Calculated properties

formula	symmetry	system	functional	remark	result	experimental value
TiTaVRh	F-43m	-	rSCAN	doubtful: it includes the strain energy of another functional's geometry	E_f -0.34 eV per atom	-
CrFeNi	I4mm	-	r2SCAN	-	local magnetic moment on Cr -2.39 Bohr magnetons; local magnetic moment on Fe 2.99 Bohr magnetons; local magnetic moment on Ni -0.37 Bohr magnetons	-
AlTa3(PO4)6	R3	holes	r²SCAN + spin-orbit coupling	The holes are so heavy that they may hop rather than move in bands, which the calculation assumes	Seebeck coefficient (1e+18 cm⁻³ doping, 900 K) 815 μV/K; Seebeck coefficient (1e+19 cm⁻³ doping, 900 K) 617 μV/K; Seebeck coefficient (1e+20 cm⁻³ doping, 900 K) 418 μV/K; Seebeck coefficient (1e+21 cm⁻³ doping, 900 K) 219 μV/K	-
C5H9N2O8Tm	C2221	-	r²SCAN+rVV10	-	m*h,∥c 2.3 m0; b-axis hole effective mass 14 m0; mh* (∥ a) 25 m0	-
Mg6NiO8	Fm-3m	600 K	r²SCAN+U	-	frequency at 50% cumulative lattice thermal conductivity for 100 nm grains 165 cm⁻¹; frequency at 90% cumulative lattice thermal conductivity for 100 nm grains 439 cm⁻¹	-
zinc-blende GaSb	F-43m	-	r2SCAN	-	Tr(κL)/3 at 300 K 38.38 W m-1 K-1; mean κ_lat of the monoisotopic crystal at T = 300 K 39.39 W m-1 K-1	thermal conductivity 0.35 W/(cm K) (cubic, 298 K)
SiC4N4H10	C2/c	-	r2SCAN	-	modulus of rigidity 17 GPa; modulus of elasticity in tension 44 GPa	-
CoV2O6·4H2O	C2/c	-	r²SCAN+U	-	mean net atomic charge of Co from Bader analysis 1.53 e; mean net atomic charge of V from Bader analysis 2.31 e; mean net atomic charge of O from Bader analysis -1.12 e; mean net atomic charge of H from Bader analysis 0.63 e	-
TaMoCoPt	Pmmm	-	PET-OMat-S (machine-learned potential)	-	Voigt–Reuss–Hill shear modulus 108.0 GPa; polycrystalline Young's modulus (Hill) 280.5 GPa; Voigt-Reuss-Hill Poisson ratio ν_VRH 0.298; aggregate compressional wave velocity VP 5.020 km s⁻¹; polycrystalline shear wave velocity 2.692 km s⁻¹; Debye temperature (elastic) 364.7 K	-
TaPt2	Cmcm	-	PBEsol + spin-orbit coupling	-	⟨v_F²⟩^(1/2) 0.50 ×10⁶ m/s; logarithmic moment ωln of the Eliashberg function 9.5 meV; α²F(ω)/ω-weighted RMS phonon energy 12 meV; EPC constant λ × second moment of the phonon energy ⟨ω²⟩ 56 meV²; phonon energy ħω where cumulative λ(ω) reaches λ/2 11 meV; ħω_max 24 meV	-
Ta9Nb2	C2/m	-	r2SCAN	-	Fermi-level DOS projected onto Ta 5d orbitals (per eV per Ta atom) 1.06; Fermi-level DOS projected onto Nb 4d orbitals (per eV per Nb atom) 1.05	-
C5H10ErNO8	P21	-	r²SCAN and r²SCAN+rVV10	-	static dielectric constant 6.2	-